First-principles data

A neutral H vacancy defect in C16H12Ag2N8 [P-1] (H-rich chemical potentials, position 2i, (x, y, z) = (0.2, 0.92, 0.56)) was studied in r²SCAN+rVV10, where its formation energy before relaxation equals 2.22 eV and its net magnetic moment change Δμ equals 1 μ_B.
Within r²SCAN+rVV10, a-Ge0.39Sb0.23S0.38 (remark: a learned potential made the glass; this method failed its lab check; its conductivities tend to be low) is found to have an AF thermal conductivity at 100 K of 0.174 W m⁻¹ K⁻¹, an AF thermal conductivity at 150 K of 0.188 W m⁻¹ K⁻¹, an AF thermal conductivity at 200 K of 0.195 W m⁻¹ K⁻¹, an AF thermal conductivity at 250 K of 0.198 W m⁻¹ K⁻¹, an AF thermal conductivity at 400 K of 0.202 W m⁻¹ K⁻¹ and an AF thermal conductivity at 500 K of 0.203 W m⁻¹ K⁻¹.
Within DFT (r2SCAN), Zn4MnSe5 [P3m1] is found to have a calculated min. direct gap of 1.61 eV.
NiIr2Zn8 [Immm] was studied in DFT (r2SCAN), where its ρλ product along the least favorable axis equals 32.4 ×10⁻¹⁶ Ω m².
Within DFT (r2SCAN), Zr2Rh3Cu4 [C2/m] is found to have a spectral reflectance R(λ) at 450 nm of 56 %, a spectral reflectance R(λ) at 550 nm of 54 %, a spectral reflectance R(λ) at 633 nm of 50 % and a spectral reflectance R(λ) at 650 nm of 50 %.
A Se vacancy defect in PtGeSe [Pca2_1] (defect formation energy minimized over growth conditions) was studied in r²SCAN with HSE06 band edges, where its defect formation energy at mid-gap equals 1.82 eV.
Measurements on MnAl3 (phase not stated) find a density of 3.896 g/cm³ (X-ray). MnAl3 [I4/mmm] was studied in revTPSS, where its calculated density equals 4.08 g/cm³ and its density of states at the Fermi level equals 0.24 per eV per atom.
Within r²SCAN+rVV10 with HSE06 band edges, PtSeS on MoSeTe (remark: this method failed a lab check: barrier for holes) is found to have a valence band offset (MoSeTe relative to PtSeS) of 1.520 eV.
Within isotropic Eliashberg theory in r²SCAN, ScTi4N5 [Immm] is found to have a superconducting critical temperature Tc from the isotropic Eliashberg equations of 8.4 K.
Experimentally, MgO (Fm-3m) has a formation enthalpy of -601.23 kJ/mol (298 K, combustion calorimetry). MgO [Pm-3m] was studied in r²SCAN+rVV10, where its heat of formation equals -2.2 eV/atom.
TaTi2O6 [P312] was studied in HLE17, where its net spin moment equals 0.1 μB per atom.
Within r²SCAN + SOC, electrons in ZnSnP14 [Pnma] is found to have a Seebeck coefficient at 300 K and a carrier concentration of 1e+18 cm⁻³ of -623 uV/K, a Seebeck coefficient at 300 K and a carrier concentration of 1e+19 cm⁻³ of -425 uV/K, a Seebeck coefficient at 300 K and a carrier concentration of 1e+20 cm⁻³ of -228 uV/K and a Seebeck coefficient at 300 K and a carrier concentration of 1e+21 cm⁻³ of -59 uV/K.
Hole carriers in Ba2SiP2 [P2_1/c] was studied in r²SCAN + SOC (remark: The undoped crystal's own electrons and holes change the coefficient by 10 μV/K or more up to 10¹⁸ per cm³ at 600 K and up to 10¹⁹ at 900 K, and the second set's often at heavier doping and lower temperature too. Those values, of which some even have their sign reversed, hang on the gap, and on giving electrons and holes the same relaxation time. r2SCAN usually makes a gap too narrow. HSE06 gives these bands a gap of 0.80 eV), where its max. power factor/τ (Seebeck magnitude ≥ 100 μV/K, T = 300 K) equals 3.4 ×10¹⁰ W/(m K² s).
Within DFT (r2SCAN), Y16Mg3Pd4Al [R3m] is found to have a ρλ product along the least favorable axis of 53.3 ×10⁻¹⁶ Ω m².
Within DFT (r2SCAN), Cs3PrAc2O6 [C2/m] (remark: 4f levels left out) is found to have a convex hull distance ΔE_hull of 5 meV/atom, a calculated density of 6.80 g/cm³ and a formation energy per atom including spin-orbit coupling of -2.709 eV/atom.
SrAu3In3 [Pmmn] was studied in DFT (r2SCAN), where its ħω_p,a equals 5.3 eV, its Drude plasma frequency along b equals 4.7 eV and its c-axis plasma frequency equals 4.3 eV.